Mg4In7Sn [P-1] | r2SCAN | width of hyperbolic range 0.00 eV | mean interband ε2 from 800 to 2500 nm 101
V4ZnGaN2 [P-6m2] | r2SCAN | states at the Fermi level 0.49 per eV per atom
NiAl8 [I4/mmm], substitutional silicon on the aluminum site (next to 11 Al and 1 Ni), 1/24 substitution | HSE06 | density of states within about 0.4 eV of the Fermi level 0.313 states/eV per atom
Sr2Ca6Pd [Fm-3m] | r2SCAN | electrons per atom (filled shells, Pd 4d) 9.7 | band centre from the Fermi level (filled shells, Pd 4d) -3.30 eV
AlSCl [P2_1/m] | PET-OMat-S+D3(BJ) (machine-learned potential) | volume 24 Å³/atom
Sc2WRu3 [P-3m1] | r2SCAN | mean Bader basin volume (Sc) 9.4 Å³ | mean Bader basin volume (W) 16.1 Å³ | mean Bader basin volume (Ru) 19.6 Å³
reidite (ZrSiO4) [I4_1/a], oxygen monovacancy, growth conditions giving the lowest defect formation energy | r²SCAN with HSE06 band edges | formation energy with Fermi level in mid gap 0.06 eV
SrSnBi [Cm] | r²SCAN+rVV10 | states at Fermi level with spin-orbit coupling 0.27 per eV per atom
WSeS [P-3m1], substitutional fluorine on the sulfur site | r²SCAN+rVV10 with HSE06 band edges | transition level above valence band (+1/0) 0.63 eV | transition level below conduction band (+1/0) 0.76 eV | transition level above valence band (0/-1) 1.38 eV | transition level below conduction band (0/-1) 0.01 eV
CaBi4Ti4O15 [Cmc21] | r2SCAN | electron mass (along c) 0.90 m_e | electron mass (along b) 1.0 m_e
CaLa4Si3O13 [P6_3], temp. 300 K | r2SCAN | lattice thermal conductivity 1.8 W/(m K) | isotopically pure lattice thermal conductivity 1.9 W/(m K) | lattice thermal conductivity in 100 nm grains 1.5 W/(m K) | lattice thermal diffusivity 0.83 mm²/s | isochoric heat capacity 2.21 MJ/(m³ K) | heat capacity weighted anharmonic linewidth percent of frequency 2.8 [experiment: CaLa4Si3O13 (P63/m): thermal conductivity 1.9 W/(m K) (single crystal, along c)]
MnBr2 [R-3m] | r²SCAN+U+rVV10 | field gradient Vzz (Mn) 0.33 ×10²¹ V/m² | field gradient's asymmetry (Mn) 0.00 | quadrupole coupling size (Mn) 2.60 MHz | highest NQR line (Mn) 0.781 MHz | field gradient Vzz (Br) -3.26 ×10²¹ V/m² | field gradient's asymmetry (Br) 0.00
LuNi4As2 [P4_2/mnm] | r2SCAN | unscreened plasma energy of free electrons 3.01 eV | least unscreened plasma energy over polarisations 2.58 eV | lowest plasmon 18.42 eV | plasmonic quality −ε1/ε2 at 633 nm 0.13 | sunlight absorbed by an opaque piece 43 % | daylight through a 10 nm film 34 %
SmCrO4 [I4_122] | r²SCAN+U shifted to the HSE06 gap (remark: 4f levels left out) | calculated onset above band gap 0.21 eV | onset of direct absorption at 10 per μm 2.40 eV | direct absorption at 589 nm 0.00 per μm | efficiency of an ideal solar cell 0.5 μm thick by direct absorption 10.0 %
Pb2CoWO6 [C2/m] | r2SCAN (remark: not the ground state) | largest spin moment on one atom 2.668 μB
C9H3FMn2O6 [C2/c] | r²SCAN+rVV10 | electrons per atom (filled shells, Mn 3d) 5.2 | band centre from the valence band top (filled shells, Mn 3d) -1.83 eV | electrons per atom (filled shells, H 1s) 0.6 | band centre from the valence band top (filled shells, H 1s) -6.39 eV | electrons per atom (filled shells, C 2p) 2.3 | band centre from the valence band top (filled shells, C 2p) -5.89 eV
PtPdNi4 [F-43m], neutral palladium monovacancy, periodic cell with 24 atoms | r²SCAN+rVV10 | density of states within about 0.4 eV of the Fermi level 1.139 states/eV per atom | spin polarisation near the Fermi level -75.42 % | net spin moment of the cell 15.26 μB | largest spin moment on one atom 0.929 μB
C16H19CrS2 [P-1] | r²SCAN+rVV10 | field gradient Vzz (Cr) 2.39 ×10²¹ V/m² | field gradient's asymmetry (Cr) 0.67 | quadrupole coupling size (Cr) 8.66 MHz | highest NQR line (Cr) 4.64 MHz
Fm-3m Pt(111) on P63/mmc Zr2N2S(0001) | r²SCAN+rVV10 | shortest distance across 2.07 Å | interface dipole 1.40 eV
CuFeBi [P4/nmm] | PBEsol (remark: doubtful) | magnetocrystalline anisotropy (positive for an easy axis) -0.226 meV/atom | magnetocrystalline anisotropy per volume (positive for an easy axis) -2.161 MJ/m³
Ti2GaAl3 [Cmmm] | r2SCAN | unscreened plasma energy of free electrons 3.63 eV | least unscreened plasma energy over polarisations 3.09 eV | lowest plasmon 16.45 eV | sunlight absorbed by an opaque piece 44 % | daylight through a 10 nm film 22 % | width of hyperbolic range 0.00 eV
Rb3NaZn2H8 [P-3m1] | r²SCAN shifted to the HSE06 gap | refractive index at long wavelengths 1.71 | electronic permittivity 2.91 | refractive index at 589 nm 1.75 | birefringence at long wavelengths 0.006 | birefringence at 589 nm 0.008 | Abbe number 25
Cd8S6SeTe [R3m] | PET-OMat-S (machine-learned potential) | bulk modulus 49 GPa
film of tetragonal GeO2 (110) on RuSe2 (100) | r²SCAN+rVV10 with HSE06 band edges | valence offset (film less substrate) -1.66 eV | conduction offset (film less substrate) 0.86 eV
La2AuZnGe2 [Pmm2] | r2SCAN | field gradient Vzz (Zn) 2.78 ×10²¹ V/m² | field gradient's asymmetry (Zn) 0.29 | quadrupole coupling size (Zn) 8.20 MHz | highest NQR line (Zn) 2.42 MHz
CaMnFeAs2 [I-4m2] | r2SCAN | resistivity times mean free path along worst axis 477 ×10⁻¹⁶ Ω m²
P63/mmc Tc(10-10) on Fm-3m Cu(100), fit 3 | r²SCAN+rVV10 | work of separation 3.78 J/m² | shortest distance across 2.43 Å | contact potential 0.0470 eV
BaPd2Ge3 [Cmcm] | r2SCAN | mean Bader basin volume (Ba) 25.7 Å³ | mean Bader basin volume (Pd) 21.3 Å³ | mean Bader basin volume (Ge) 20.9 Å³
amorphous In0.77Sn0.17Ga0.06O1.59 | r²SCAN+rVV10 (remark: a learned potential made the glass) | density 6.80 g/cm³
Cs2RbMgCl5 [Immm] | r²SCAN + spin-orbit coupling | valence spin splitting 0.00 meV | valence spin splitting coefficient α 0.00 eV Å | conduction spin splitting 0.00 meV | conduction spin splitting coefficient α 0.00 eV Å
CaAl [I4/mmm] | r2SCAN | electrons per atom (filled shells, Al 3p) 2.9 | band centre from the Fermi level (filled shells, Al 3p) -1.69 eV
LiZrSe2 [P-3m1], +1.5% strain applied along the [0001] axis | r²SCAN+SOC | volume 20 Å³/atom